Ge2SbBiS5 (P3m1, no. 156) was studied in rev-vdW-DF2, where its unit cell volume equals 206.0 Å³, its number of atoms in the cell equals 9 and its volume per atom equals 22.89 Å³.

Within r²SCAN+rVV10, Al2MoTe4 (R-3m, no. 166) is found to have a volume of the unit cell (hexagonal axes, 21 atoms) of 622.9 Å³.

Within HSE06 hybrid DFT, PbO (I41/a, no. 88) is found to have a cell volume of 1639 Å³ and a number of atoms in the cell of 64.

Cs3Ta2As4O12Cl (R-3, no. 148) was studied in r2SCAN meta-GGA, where its unit-cell volume (hexagonal axes, Z = 3) equals 1321 Å³.